First-principles data

Compound & Space group & Functional & Volume [Å³ per atom] \\
\hline
Hf$_{3}$V$_{8}$W & #156 & r2SCAN & 15.5 \\
Ba$_{2}$Al$_{7}$Ge & #115 & AM05 & 22.9 \\